First-principles data

We ran r²SCAN on SiO2 in Cc and found that its unit cell volume (24 atoms) is 361.3 Å³. We ran r²SCAN on AgCuO2 in I4122, #98 and found that its unit cell volume is 200.5 Å³, its number of atoms in the cell is 16 and its volume per atom is 12.53 Å³. When ThMn2GaGe in I4mm is calculated with r²SCAN, the unit cell volume is 190.4 Å³ and the number of atoms in the cell is 10. When SnGeSe2 in R-3m, #166 is calculated with PBEsol, the unit cell volume (hexagonal axes) is 572.0 Å³, the number of atoms in the cell is 24 and the volume per atom is 23.83 Å³. When Cd5HgS4Se2 in C2, #5 is calculated with PET-OMat-S+D3(BJ) (machine-learned potential), the unit cell volume (24 atoms) is 550.0 Å³ and the volume per atom is 22.92 Å³. We ran r²SCAN on CaSi(PO4)2 in C2/m, #12 and found that its unit cell volume is 263.5 Å³ and its number of atoms in the cell is 24. We ran r2SCAN+rVV10 on SrLaAgTe2Se in Cmcm, #63 and found that its unit cell volume is 728.6 Å³ and its number of formula units Z is 4. When Cs2AgCrCl6 in P-3m1, #164 is calculated with PET-OMat-S (machine-learned potential), the unit cell volume is 313.0 Å³ and the number of formula units Z is 1. When BaPtZn in P63/mmc, #194 is calculated with PET-OMat-S (machine-learned potential), the unit cell volume (6 atoms) is 161.5 Å³ and the volume per atom is 26.91 Å³. When Y4AuZn in P4/mmm, #123 is calculated with LDA, the unit cell volume is 146.7 Å³ and the number of formula units Z is 1. When Fe2CoNiB4 in Pm, #6 is calculated with LDA, the unit cell volume (Z = 1) is 59.81 Å³ and the volume per atom is 7.476 Å³. When rock-salt YAs in Fm-3m is calculated with CHGNet 0.3.0 (machine-learned potential), the unit cell volume (8 atoms) is 198.0 Å³.